Calculated properties

1. tetragonal Ti4WRh3 in #123: r2SCAN G 47.1 GPa, Young's modulus 131 GPa, negative ratio of transverse to axial strain 0.39, crystallographic density Dx 9.45 g/cm3, B 202 GPa, A^U 3.6
2. rhombohedral BiMgF6 in #148: r2SCAN G 23.6 GPa, Young's modulus 52.2 GPa, negative ratio of transverse to axial strain 0.11, crystallographic density Dx 5.06 g/cm3, B 18.4 GPa, A^U 3.9
3. rhombohedral InGeCl3 in #161: r2SCAN G 2 GPa, Young's modulus 5 GPa
4. monoclinic Pb2Mn3(HPO4)2(PO4)2 in #14: r2SCAN+U G 27.8 GPa, Young's modulus 72.3 GPa, negative ratio of transverse to axial strain 0.30, crystallographic density Dx 4.77 g/cm3, B 55.7 GPa, A^U 1.5
5. La6As3P2Te in C2/m: r2SCAN+rVV10 G 43.4 GPa, Young's modulus 109 GPa, negative ratio of transverse to axial strain 0.25, crystallographic density Dx 5.85 g/cm3, B 72.4 GPa, A^U 1.0
6. hexagonal Ti3Mn3Ge2Si in #189: r2SCAN G 83.5 GPa, Young's modulus 203 GPa, negative ratio of transverse to axial strain 0.22, crystallographic density Dx 5.99 g/cm3, B 120 GPa, A^U 0.31
7. tetragonal Hf3Ru2Zn in #123: r2SCAN G 91.6 GPa, Young's modulus 234 GPa, negative ratio of transverse to axial strain 0.28, crystallographic density Dx 13 g/cm3, B 173 GPa, A^U 0.11
8. CaAg4Al2 in I4/mmm: r2SCAN G 30 GPa, Young's modulus 81 GPa
9. monoclinic Mn3In2Sb3O14 in #12: r2SCAN+U G 86.7 GPa, Young's modulus 223 GPa, negative ratio of transverse to axial strain 0.29, crystallographic density Dx 6.31 g/cm3, B 174 GPa, A^U 0.22
10. trigonal YScAg2Sn2 in #156: r2SCAN G 43.6 GPa, Young's modulus 111 GPa, negative ratio of transverse to axial strain 0.27, crystallographic density Dx 7.17 g/cm3, B 79.2 GPa, A^U 0.15
11. orthorhombic MnSnSb2O8 in #65: r2SCAN+U G 88.1 GPa, Young's modulus 228 GPa, negative ratio of transverse to axial strain 0.29, crystallographic density Dx 6.34 g/cm3, B 178 GPa, A^U 1.7
12. tetragonal PrAg2Si2 in #139: r2SCAN G 60.9 GPa, Young's modulus 152 GPa, negative ratio of transverse to axial strain 0.25, crystallographic density Dx 7.09 g/cm3, B 101 GPa, A^U 0.21
13. tetragonal TiNb2Fe4Sn in #123: r2SCAN G 74 GPa, Young's modulus 191 GPa
14. cubic TbRh3C in #221: r2SCAN G 81.5 GPa, Young's modulus 217 GPa, negative ratio of transverse to axial strain 0.33, crystallographic density Dx 11.1 g/cm3, B 214 GPa, A^U 0.00
15. monoclinic Ti2VO2(PO4)2 in #14: r2SCAN+U G 63.4 GPa, Young's modulus 159 GPa, negative ratio of transverse to axial strain 0.26, crystallographic density Dx 3.49 g/cm3, B 103 GPa, A^U 0.44
16. triclinic Sr8Rh2Pd in #2: r2SCAN G 9.4 GPa, Young's modulus 24.2 GPa, negative ratio of transverse to axial strain 0.28, crystallographic density Dx 3.80 g/cm3, B 17.5 GPa, A^U 0.56
17. hexagonal CaCo2Ga9 in #191: r2SCAN G 49.5 GPa, Young's modulus 125 GPa, negative ratio of transverse to axial strain 0.26, crystallographic density Dx 6.51 g/cm3, B 87.6 GPa, A^U 0.11
18. tetragonal Y3Ru2Ag in #123: r2SCAN G 41.0 GPa, Young's modulus 107 GPa, negative ratio of transverse to axial strain 0.31, crystallographic density Dx 7.60 g/cm3, B 92.3 GPa, A^U 0.41
19. rhombohedral Mn4Co11Ga5 in #166: r2SCAN G 98.2 GPa, Young's modulus 250 GPa, negative ratio of transverse to axial strain 0.27, crystallographic density Dx 8.73 g/cm3, B 183 GPa, A^U 1.4
20. YAgSn2 in P4/mmm: r2SCAN G 25.2 GPa, Young's modulus 67.5 GPa, negative ratio of transverse to axial strain 0.34, crystallographic density Dx 7.68 g/cm3, B 70.1 GPa, A^U 0.55
21. rhombohedral La8P4S3 in #166: r2SCAN+rVV10 G 41 GPa, Young's modulus 103 GPa
22. triclinic Cu3Mo2O9 in #2: r2SCAN G 25.2 GPa, Young's modulus 64.5 GPa, negative ratio of transverse to axial strain 0.28, crystallographic density Dx 4.65 g/cm3, B 37.2 GPa, A^U 3.2
23. cubic Ba3SiO5 (tribarium silicate) in #215: r2SCAN G 31.2 GPa, Young's modulus 83.0 GPa, negative ratio of transverse to axial strain 0.33, crystallographic density Dx 5.22 g/cm3, B 81.3 GPa, A^U 0.24
24. orthorhombic La4Rh3Cu in #25: r2SCAN G 15.2 GPa, Young's modulus 42.6 GPa, negative ratio of transverse to axial strain 0.40, crystallographic density Dx 8.04 g/cm3, B 69.8 GPa, A^U 1.8
25. CuMgCoO4 in Imma: r2SCAN+U G 74.8 GPa, Young's modulus 199 GPa, negative ratio of transverse to axial strain 0.33, crystallographic density Dx 5.10 g/cm3, B 192 GPa, A^U 0.90
26. α-mercuric chromate: r2SCAN G 14.9 GPa, Young's modulus 38.0 GPa, negative ratio of transverse to axial strain 0.28, crystallographic density Dx 6.07 g/cm3, B 27.1 GPa, A^U 0.77; vs measured: density = 6.14 g/cm³
27. tetragonal RbNa3Li12Si4O16 in #87: r2SCAN G 42.4 GPa, Young's modulus 108 GPa, negative ratio of transverse to axial strain 0.27, crystallographic density Dx 2.72 g/cm3, B 77.3 GPa, A^U 0.20
28. YRh2Pt3 in Cmmm: r2SCAN G 86.9 GPa, Young's modulus 228 GPa, negative ratio of transverse to axial strain 0.31, crystallographic density Dx 14 g/cm3, B 204 GPa, A^U 0.23
29. cubic Cs3SbSe3 in #198: r2SCAN+rVV10 G 5.7 GPa, Young's modulus 14.9 GPa, negative ratio of transverse to axial strain 0.31, crystallographic density Dx 4.29 g/cm3, B 12.7 GPa, A^U 0.05
30. hexagonal MgFe2 in #194: r2SCAN G 55.9 GPa, Young's modulus 141 GPa, negative ratio of transverse to axial strain 0.26, crystallographic density Dx 5.20 g/cm3, B 96.3 GPa, A^U 0.02
31. orthorhombic NaBiO3 (sodium bismuthate) in #62: r2SCAN+rVV10 G 70 GPa, Young's modulus 172 GPa
32. rhombohedral YCo3Si7 in #167: r2SCAN G 128 GPa, Young's modulus 305 GPa, negative ratio of transverse to axial strain 0.19, crystallographic density Dx 5.27 g/cm3, B 165 GPa, A^U 0.06